First-principles data

- Ag2TlBSe4 (space group I-4): HSE conventional cell volume 385.1 Å³, number of atoms in the cell 16, volume per atom 24.07 Å³
- HfWSi4 (space group F222): GGA-PBE conventional cell volume 358.5 Å³, number of atoms in the cell 24
- HfNTiZn (space group Cmcm): r²SCAN conventional cell volume 218.4 Å³, number of formula units Z 4
- Hg3Sr3TbTl (space group R-3m): r²SCAN conventional cell volume (hexagonal axes, 24 atoms) 715.4 Å³
- Bi2F4Te (space group R-3m): r²SCAN conventional cell volume (hexagonal axes, Z = 3) 355.7 Å³
- Bi3CaO6 (space group C2/c): r2SCAN+rVV10 conventional cell volume 1298 Å³, number of formula units Z 8, volume per atom 16.23 Å³
- AgSe6Si2Ta (space group P-31c): r2SCAN+rVV10 conventional cell volume 478.2 Å³, number of formula units Z 2
- ordered Ga0.5Al0.5As (space group P3m1): PET-OMAD-S (machine-learned potential) conventional cell volume (4 atoms) 91.32 Å³, volume per atom 22.83 Å³
- RbLuTe2 (space group P63/mmc): HSE conventional cell volume (Z = 2) 291.7 Å³
- CdS2Zn (space group R3m): AM05 conventional cell volume (hexagonal axes) 265.8 Å³, number of formula units Z 3, volume per atom 22.15 Å³
- Al4BaSe7 (space group Pc): BEEF-vdW conventional cell volume 665.3 Å³, number of formula units Z 2
- HfMn2S4 (space group P4122): r²SCAN conventional cell volume (28 atoms) 581.3 Å³
- Hg5Mg3S8 (space group R3m): r²SCAN conventional cell volume (hexagonal axes) 1188 Å³, number of formula units Z 3
- In2Ga2PAs3 (space group R3m): GGA-PBE conventional cell volume (hexagonal axes, 24 atoms) 621.9 Å³
- GaGe2Y (space group P4/mmm): r²SCAN conventional cell volume (Z = 1) 78.52 Å³, volume per atom 19.63 Å³
- ordered BaAl1.5In0.5O4 (space group P3): MACE-MPA-0 (machine-learned potential) conventional cell volume (14 atoms) 231.5 Å³
- PbNi3S4 (space group Pmmm): GGA-PBEsol conventional cell volume 147.4 Å³, number of atoms in the cell 8
- ErAu3 (space group Pmmn): r²SCAN conventional cell volume (8 atoms) 154.3 Å³, volume per atom 19.29 Å³
- N3Nb2Ta (space group Cm): r²SCAN conventional cell volume 260.2 Å³, number of formula units Z 4
- MgIn2Se4 (space group R-3m): rVV10 conventional cell volume (hexagonal axes, Z = 3) 594.3 Å³, volume per atom 28.30 Å³
- MgO12P4V (space group C2/c): HSE conventional cell volume (72 atoms) 879.1 Å³
- CaMg5Pd2 (space group Amm2): GGA-PBEsol conventional cell volume 337.6 Å³, number of atoms in the cell 16, volume per atom 21.10 Å³
- NbNi2Ru4Ta (space group I4/mmm): HISS conventional cell volume 214.0 Å³, number of formula units Z 2
- BNaO8S2 (space group P2/c): r2SCAN+rVV10 conventional cell volume 296.9 Å³, number of formula units Z 2, volume per atom 12.37 Å³
- Ba7Bi3O2 (space group I4/mmm): GGA-PBE conventional cell volume (24 atoms) 867.8 Å³, volume per atom 36.16 Å³
- LaSc2InN (space group P4/mmm): BEEF-vdW conventional cell volume 107.4 Å³, number of atoms in the cell 5
- YSc2AlN4 (space group P2/m): PET-OMAD-S (machine-learned potential) conventional cell volume (Z = 1) 90.93 Å³, volume per atom 11.37 Å³
- Cl2Mg2Te (space group C2/m): MACE-MPA-0+D3(BJ) (machine-learned potential) conventional cell volume (Z = 2) 238.0 Å³
- CrZn2 (space group C2/m): r²SCAN conventional cell volume 170.8 Å³, number of atoms in the cell 12
- Re3Sc2V (space group R-3m): r²SCAN conventional cell volume (hexagonal axes, Z = 3) 304.0 Å³
- LiNa2O4V (space group I-42m): r²SCAN conventional cell volume (16 atoms) 210.7 Å³, volume per atom 13.17 Å³
- SnTaS2 (space group P63/mmc): r²SCAN conventional cell volume (Z = 2) 168.2 Å³